TiIrRhIn (I-4m2) | DFT (r2SCAN) | volume of the unit cell (8 atoms): 124.7 Å³
NbO (P-6m2) | hybrid DFT (HSE06) | volume of the unit cell (2 atoms): 21.90 Å³ | volume per atom: 10.95 Å³
W2Fe3Al2 (#160) | DFT (r2SCAN) | volume of the unit cell (hexagonal axes): 278.9 Å³ | number of formula units Z: 3
Hg3ZnS3Se (#6) | PET-MAD-S 1.6+D3(BJ) (machine-learned potential) | volume of the unit cell: 198.3 Å³ | number of atoms in the cell: 8 | volume per atom: 24.79 Å³
PbZn4SSe4 (#119) | WC | volume of the unit cell: 497.1 Å³ | number of formula units Z: 2
SrCa2Sb2 (#164) | r²SCAN+rVV10 | volume of the unit cell (Z = 1): 179.7 Å³ | volume per atom: 35.94 Å³
NiPdAs (#189) | DFT (r2SCAN) | volume of the unit cell (Z = 3): 124.0 Å³ | volume per atom: 13.78 Å³
Ta6BP2 (#189) | DFT (r2SCAN) | volume of the unit cell (Z = 1): 133.9 Å³
MoPNSe3 (#12) | r²SCAN+rVV10 | volume of the unit cell: 2837 Å³ | number of atoms in the cell: 144
Pd7Ir (#225) | TM | volume of the unit cell (32 atoms): 466.6 Å³
RbBaHgAs (F-43m) | DFT (r2SCAN) | volume of the unit cell: 541.3 Å³ | number of atoms in the cell: 16 | volume per atom: 33.83 Å³
TaNb5CN5 (#156) | PET-OMAD-S (machine-learned potential) | volume of the unit cell: 127.7 Å³ | number of atoms in the cell: 12
ordered Sc0.5Al0.5N (#65) | DFT (r2SCAN) | volume of the unit cell (24 atoms): 240.2 Å³
HfTiGe (#129) | DFT-PBEsol | volume of the unit cell (Z = 2): 103.2 Å³
wurtzite GaP | PET-MAD-S 1.6+D3(BJ) (machine-learned potential) | volume of the unit cell (Z = 2): 79.78 Å³
Al3NPSb (#8) | PET-MAD-S 1.6 (machine-learned potential) | volume of the unit cell (12 atoms): 221.5 Å³ | volume per atom: 18.46 Å³
TiW3CN3 (P-6m2) | PET-OMAD-S (machine-learned potential) | volume of the unit cell (Z = 1): 79.54 Å³ | volume per atom: 9.942 Å³
TaNb2N3 (#139) | PET-MAD-S 1.6 (machine-learned potential) | volume of the unit cell: 130.4 Å³ | number of formula units Z: 2 | volume per atom: 10.86 Å³
In3Al3P3SbAs2 (P31m) | DFT (LDA) | volume of the unit cell: 293.4 Å³ | number of formula units Z: 1
CsCl-type AuLi | DFT-PBE | volume of the unit cell (Z = 1): 31.06 Å³
K4CdNp3O12 (#229) | DFT (r2SCAN) | volume of the unit cell (Z = 2): 614.4 Å³ | volume per atom: 15.36 Å³
Au2PbPSb (#38) | PET-OMAD-S (machine-learned potential) | volume of the unit cell (20 atoms): 501.9 Å³
YLuCl2Br4 (#5) | PET-MAD-S 1.6+D3(BJ) (machine-learned potential) | volume of the unit cell: 528.6 Å³ | number of formula units Z: 2
zircon (ZrSiO4) | HSE06+D3 | volume of the unit cell (24 atoms): 256.8 Å³ | volume per atom: 10.70 Å³
Sc3Ti3FeBi2 (#189) | TPSS | volume of the unit cell (Z = 1): 185.7 Å³
SrMnGeO5 (#78) | r²SCAN+U | volume of the unit cell (32 atoms): 406.4 Å³
double perovskite LiLa2RuO6 | DFT (r2SCAN) | volume of the unit cell (Z = 2): 245.6 Å³ | volume per atom: 12.28 Å³
Rh3Ga (#225) | LAK | volume of the unit cell: 240.0 Å³ | number of formula units Z: 4 | volume per atom: 15.00 Å³
CaSnTe2 (#123) | DFT-PBEsol | volume of the unit cell: 125.3 Å³ | number of atoms in the cell: 4
Zr4Pd4In2BiSb (#82) | PET-OMAD-S (machine-learned potential) | volume of the unit cell (Z = 2): 509.0 Å³
C7H16F3NO3S (#2) | PET-OMAD-S+D3(BJ) (machine-learned potential) | volume of the unit cell (62 atoms): 585.5 Å³
BaSrTi2O6 (#160) | DFT-PBEsol | volume of the unit cell (hexagonal axes, 30 atoms): 368.0 Å³